DFT results

## trigonal TlPbErCl₆ [P3̄1c, trigonal]
r2SCAN+rVV10 shifted to the HSE06 gap results
refractive index at 589 nm (across c): 1.93
refractive index at 589 nm (along c): 1.88

## monoclinic K₃LaCe₂S₆ [C2/m, monoclinic]
r2SCAN+rVV10 shifted to the HSE06 gap results
refractive index at 589 nm (perpendicular to the ab plane): 1.98
refractive index at 589 nm (along b): 2.10
refractive index at 589 nm (along a): 2.10

## RbPb2MoF8 [P2/m]
r2SCAN+U shifted to the HSE06 gap results
refractive index at 589 nm (at 34° from a): 1.74
refractive index at 589 nm (at 41° from c): 1.78
refractive index at 589 nm (along b): 1.78

## orthorhombic RbOH·H₂O [Cmc2₁, orthorhombic]
r2SCAN shifted to the HSE06 gap results
refractive index at 589 nm (along a): 1.55
refractive index at 589 nm (along b): 1.52
refractive index at 589 nm (along c): 1.51

## tetragonal BaBiTe₂F [P4/nmm, tetragonal]
r2SCAN shifted to the HSE06 gap with spin–orbit coupling results
refractive index at 589 nm (across c): 1.48
refractive index at 589 nm (along c): 3.29

## trigonal ZnTiTeO₆ [P3̄1c, trigonal]
r2SCAN shifted to the HSE06 gap results
refractive index at 589 nm (across c): 2.21
refractive index at 589 nm (along c): 2.04

## HfAs2O7 [C2/c]
r2SCAN shifted to the HSE06 gap results
refractive index at 589 nm (at 7° from a): 1.76
refractive index at 589 nm (along b): 1.77
refractive index at 589 nm (nearly perpendicular to the ab plane): 1.79

## monoclinic Rb₂TbDyS₄ [P2/m, monoclinic]
r2SCAN+rVV10 shifted to the HSE06 gap results
refractive index at 589 nm (perpendicular to the ab plane): 2.18
refractive index at 589 nm (along a): 2.29
refractive index at 589 nm (along b): 2.29

## C8H9F8N4NiP [C2/c]
r2SCAN+rVV10 shifted to the HSE06 gap results
refractive index at 589 nm (at 39° from a): 1.64
refractive index at 589 nm (along b): 1.68
refractive index at 589 nm (at 29° from c): 1.77

## orthorhombic PbO [Pnma, orthorhombic]
r2SCAN+rVV10 shifted to the HSE06 gap results
refractive index at 589 nm (along a): 2.62
refractive index at 589 nm (along b): 2.82
refractive index at 589 nm (along c): 2.78
expt.: PbO (litharge, P4/nmm): refractive index = 2.665 (at 589 nm, in the basal plane); PbO (litharge, tetragonal): refractive index = 2.535 (at 671 nm, along c, lithium light)

## monoclinic TeSe₂ [C2, monoclinic]
r2SCAN+rVV10 shifted to the HSE06 gap results
refractive index at 589 nm (along b): 4.09
refractive index at 589 nm (at 17° from a): 4.15
refractive index at 589 nm (at 19° from c): 5.28

## tetragonal SrCuTeF [P4/nmm, tetragonal]
r2SCAN shifted to the HSE06 gap results
refractive index at 589 nm (across c): 2.70
refractive index at 589 nm (along c): 2.49

## FeSeS [P21/c]
r2SCAN shifted to the HSE06 gap results
refractive index at 589 nm (at 52° from c): 3.98
refractive index at 589 nm (along b): 4.24
refractive index at 589 nm (at 36° from a): 4.55

## Na2ZrGeSe4 [P2/m]
r2SCAN shifted to the HSE06 gap results
refractive index at 589 nm (perpendicular to the ab plane): 2.87
refractive index at 589 nm (along b): 4.02
refractive index at 589 nm (along a): 5.81

## tetragonal RaAtF [P4/nmm, tetragonal]
r2SCAN shifted to the HSE06 gap with spin–orbit coupling results
refractive index at 589 nm (across c): 2.12
refractive index at 589 nm (along c): 2.10

## monoclinic FrRbTe₅ [Cm, monoclinic]
r2SCAN+rVV10 shifted to the HSE06 gap results
refractive index at 589 nm (nearly perpendicular to the bc plane): 2.01
refractive index at 589 nm (along b): 4.56
refractive index at 589 nm (at 7° from c): 4.94

## tetragonal CsRb₂CdCl₅ [I4/mcm, tetragonal]
r2SCAN+rVV10 shifted to the HSE06 gap results
refractive index at 589 nm (across c): 1.67
refractive index at 589 nm (along c): 1.68

## La3PtGa5O14 [P321]
r2SCAN shifted to the HSE06 gap results
refractive index at 589 nm (across c): 1.97
refractive index at 589 nm (along c): 2.02

## defect antifluorite Li₅FeO₄
r2SCAN+U shifted to the HSE06 gap results
refractive index at 589 nm (along a): 1.80
refractive index at 589 nm (along b): 1.76
refractive index at 589 nm (along c): 1.77

## triclinic NbBr₅ [P1̄, triclinic]
r2SCAN+rVV10 shifted to the HSE06 gap results
refractive index at 589 nm (at 43° from c): 2.55
refractive index at 589 nm (at 51° from a): 2.70
refractive index at 589 nm (at 29° from b): 3.03

## monoclinic GaCl₃ [C2/m, monoclinic]
r2SCAN+rVV10 shifted to the HSE06 gap results
refractive index at 589 nm (along b): 1.68
refractive index at 589 nm (at 57° from c): 1.74
refractive index at 589 nm (at 22° from a): 1.75

## monoclinic RaTc₂O₈ [C2/m, monoclinic]
r2SCAN shifted to the HSE06 gap results
refractive index at 589 nm (along b): 2.04
refractive index at 589 nm (at 10° from a): 2.07
refractive index at 589 nm (nearly perpendicular to the ab plane): 2.09

## rhombohedral Cs₅AgBi₂ [R3̄m, rhombohedral]
r2SCAN shifted to the HSE06 gap with spin–orbit coupling results
refractive index at 589 nm (across c): 3.17
refractive index at 589 nm (along c): 3.62

## Mn6O11F [Cm]
r2SCAN+U shifted to the HSE06 gap results
refractive index at 589 nm (at 21° from c): 2.39
refractive index at 589 nm (at 44° from a): 3.03
refractive index at 589 nm (along b): 3.07